DFT results

Formula & Symmetry & Theory & Largest altermagnetic splitting [eV] & Mean altermagnetic splitting [eV] & Lead of the best altermagnetic order over the best other [meV per magnetic atom] \\
\hline
Fe$_2$O(PO$_4$) & #141 & r2SCAN+U & 0.66 & 0.236 & 12.9 \\